Computed values

According to r²SCAN+rVV10, rhombohedral Ba2MgPd (space group R3m) has a d_NN(Mg–Pd) of 2.69 Å, a d_NN(Ba–Pd) of 3.49 Å and a d_NN(Ba–Mg) of 3.51 Å.